Compound & Symmetry & Theory & Result \\
\hline
SiZrO4 & R-3m & MACE-MPA-0+D3(BJ) (machine-learned potential) & cell volume (hexagonal axes, 18 atoms) 171.2 Å³; volume per atom 9.509 Å³ \\
In3GaP4 & P-43m & MACE-MPA-0+D3(BJ) (machine-learned potential) & cell volume 195.8 Å³; number of formula units Z 1 \\